Calculated properties

Q: What does diffusion Monte Carlo on cohesion (with LDA's fixed nodes) give for CaI2 (calcium iodide) (Pbcn)?
A: The E_coh (DMC) is 3.40 eV/atom.
In experiments on CaI2 (P-3m1), the cohesive energy is 224.7 kcal/mol.